* ZrTiAg (P4/nmm), (100)-oriented surface, 10.4 Å film: PBEsol+DMFT γ$_{el}$ 11.523 mJ/(mol K²)
* SiCoGe (Pnma), +1% uniaxial strain along [010]: PBEsol+DMFT γ$_{el}$ 5.409 mJ/(mol K²)
* Mn$_{2}$Fe$_{3}$ (C2/m): PBEsol+DMFT γ$_{el}$ 42.260 mJ/(mol K²)
* Nb$_{4}$Rh (R-3m): PBEsol+DMFT γ$_{el}$ 11.645 mJ/(mol K²)
* Nb$_{6}$GaSn (Pm-3): PBEsol+DMFT γ$_{el}$ 41.120 mJ/(mol K²)
* iron (Fe) (P6/mmm), (11-20)-oriented surface, 5.7 Å film: PBEsol+DMFT γ$_{el}$ 15.28 mJ/(mol K²)
* Pd$_{2}$Te (I4/mmm): PBEsol+DMFT γ$_{el}$ 3.228 mJ/(mol K²)
* WVSSe$_{2}$Te (P3m1): PBEsol+DMFT γ$_{el}$ 17.472 mJ/(mol K²)